Within r2SCAN, Zr3TiRh2 in P4/mmm is found to have a net moment per formula unit of 0.00 μB.
Cu2SiTe3 in Cc was studied in r2SCAN, where its net moment per formula unit equals 0.00 μB.
Within r²SCAN+U, Ni3IrO6 in R-3 is found to have a net moment per formula unit of 3.0 μB.
InAlMn2 in P4/mmm was studied in LDA (remark: another spin order may be lower), where its net moment per formula unit equals 4.63 μB.
Within r2SCAN, BiCuTe2 in Pnma is found to have a net moment per formula unit of 0.00 μB.
Within PBEsol, Pt3Zr3Sc2 in P63/mcm is found to have a net moment per formula unit of 0.00 μB.
Within r²SCAN+rVV10, Sr8SiTe5Br2 in I4/mmm is found to have a net moment per formula unit of 0.00 μB.
Within r2SCAN, 2-MnP4 in P-1 is found to have a net moment per formula unit of 0.00 μB.
Within HSE06, Ba3SrO4 in Pm-3m is found to have a net moment per formula unit of 0.00 μB.
Within r2SCAN, MnCu2Ge in I4/mmm is found to have a net moment per formula unit of 3.8 μB.
CsCl-type CoSi in Pm-3m was studied in r2SCAN (remark: doubtful), where its net moment per formula unit equals 0.92 μB.
GePN3 in Cc was studied in r2SCAN, where its net moment per formula unit equals 0.00 μB.
VNb3S8 in R-3m was studied in r²SCAN+rVV10, where its net moment per formula unit equals 0.00 μB.
Within HSE06, CoPd2Ni in I4/mmm is found to have a net moment per formula unit of 3.69 μB.
Within r2SCAN, RuMnBaAs2 in I-4m2 is found to have a net moment per formula unit of 2.58 μB.
Within r2SCAN, PtGeO4 in Cmmm is found to have a net moment per formula unit of 0.00 μB.